| Crystal | Space group | Method | Result |
|---|---|---|---|
| tetragonal HeCoF₃ | No. 127 | r2SCAN+U | unit-cell volume (Z = 2) 111.5 Å³ |
| tetragonal Sr₄BiTeSBr | No. 119 | DFT-PBEsol | unit-cell volume (16 atoms) 536.1 Å³ |